Computed values

WSrBa2O6 (space group #148) | r²SCAN | energy above the ground-state hull: 0.0 meV per atom | cohesive energy: 6.08 eV/atom | density: 6.73 g cm⁻³ | E_form (SOC): -2.989 eV/atom
AlBiO3 (space group #62) | r²SCAN | energy above the ground-state hull: 73 meV per atom | cohesive energy: 5.12 eV/atom | density: 8.71 g cm⁻³ | E_form (SOC): -2.141 eV/atom [measured: AlBiO3 (perovskite, R3c): density 8.201 g/cm³ (from unit-cell volume)]
Ra2AsBr (space group #166) | r2SCAN+rVV10 | energy above the ground-state hull: 0.0 meV per atom | cohesive energy: 3.73 eV/atom | density: 6.05 g cm⁻³ | E_form (SOC): -1.756 eV/atom
ScCsH2As2O8 (space group #2) | r²SCAN | energy above the ground-state hull: 0.0 meV per atom | cohesive energy: 4.62 eV/atom | density: 3.83 g cm⁻³
GePO5H (space group #14) | r²SCAN | energy above the ground-state hull: 0.0 meV per atom | cohesive energy: 4.90 eV/atom | density: 4.00 g cm⁻³
Fe2CaCl8 (space group #15) | r2SCAN+U+rVV10 | energy above the ground-state hull: 53 meV per atom | density: 2.40 g cm⁻³
KBe4SbO7 (space group P63mc) | r²SCAN | energy above the ground-state hull: 0.0 meV per atom | cohesive energy: 5.50 eV/atom | density: 4.42 g cm⁻³ | E_form (SOC): -2.539 eV/atom
Na2KAsO4 (space group #121) | r²SCAN | energy above the ground-state hull: 0.0 meV per atom | cohesive energy: 4.04 eV/atom | density: 3.13 g cm⁻³
PZT 50/50 (Pb2ZrTiO6) (space group #99) | r²SCAN | energy above the ground-state hull: 21 meV per atom | cohesive energy: 5.93 eV/atom | density: 7.82 g cm⁻³ | E_form (SOC): -2.559 eV/atom
KAgPuBr6 (space group P-31c) | r2SCAN+rVV10 | energy above the ground-state hull: 32 meV per atom | cohesive energy: 3.27 eV/atom | density: 4.67 g cm⁻³ | E_form (SOC): -1.421 eV/atom
UCeBa2O6 (space group #12) | r2SCAN+U | energy above the ground-state hull: 0.0 meV per atom | density: 7.14 g cm⁻³
Rb3Ac3PaSe8 (space group R-3m) | r2SCAN+rVV10 | energy above the ground-state hull: 37 meV per atom | cohesive energy: 4.82 eV/atom | density: 5.34 g cm⁻³ | E_form (SOC): -1.982 eV/atom
ordered MoSe0.5S1.5 (space group #187) | r2SCAN+rVV10 | energy above the ground-state hull: 9 meV per atom | cohesive energy: 4.91 eV/atom | density: 5.44 g cm⁻³
Cu2Ca3O4Cl2 (space group #139) | r²SCAN | energy above the ground-state hull: 0.0 meV per atom | cohesive energy: 4.77 eV/atom | density: 4.00 g cm⁻³
ReK4O5 (space group #79) | r²SCAN | energy above the ground-state hull: 50 meV per atom | cohesive energy: 4.31 eV/atom | density: 3.98 g cm⁻³ | E_form (SOC): -1.790 eV/atom
PdNi3O6 (space group #146) | r2SCAN+U | energy above the ground-state hull: 27 meV per atom | density: 6.48 g cm⁻³